DFT results

Al3TiZr2(10-10) (P63/mmc, no. 194), d_slab = 14.0 Å
functional: r2SCAN
electronic density of states near the Fermi level (within about 0.2 eV): 0.972 states/eV per atom

Cr3Ge2V3 (R32, no. 155), +0.8% equibiaxial strain in (0001)
functional: optB88-vdW
electronic density of states near the Fermi level (within about 0.2 eV): 0.523 states/eV per atom

AlLa3O (Pm-3m, no. 221), under +3.38% shear between [110] and [001]
functional: LAK
electronic density of states near the Fermi level (within about 0.2 eV): 0.587 states/eV per atom
elastic strain energy: 3.495 meV/atom
tangential stress: 1.259 GPa

Ag4AlSc5 (P4/mmm, no. 123), -0.75% equibiaxial strain in (100)
functional: r2SCAN+SOC
electronic density of states near the Fermi level (within about 0.2 eV): 0.658 states/eV per atom

Al3MnRu2 (P4/mmm, no. 123)
functional: WC
electronic density of states near the Fermi level (within about 0.2 eV): 0.620 states/eV per atom
spin polarization ratio near the Fermi energy: -23.21 %
max. atomic spin moment ms: 2.315 μB
MAE per atom (> 0 for easy axis): -0.057 meV/atom
uniaxial magnetocrystalline anisotropy constant Ku (positive for easy axis): -0.686 MJ/m³
M_orb for the most magnetic atomic species: 0.058 μB

Sr2Zn4GeSi3 (P-4m2), +2% biaxial strain in the (001) plane
functional: sX-LDA
electronic density of states near the Fermi level (within about 0.2 eV): 0.212 states/eV per atom

niobium(II) oxide (Pm-3m, no. 221), -0.75% uniaxial strain parallel to [111]
functional: rMGGAC
electronic density of states near the Fermi level (within about 0.2 eV): 0.339 states/eV per atom

Ga2Mg6Mn(10-10) (P-62m, no. 189), d_slab = 13.9 Å
functional: vdW-DF-cx
remark: not the ground state
electronic density of states near the Fermi level (within about 0.2 eV): 0.637 states/eV per atom
max. atomic spin moment ms: 3.469 μB